{"compound": "Rb2CeCu3F12", "space_group": "R-3m", "method": "r2SCAN+U", "hull distance [meV per atom]": 51, "crystallographic density D_x [g/cm^3]": 4.22}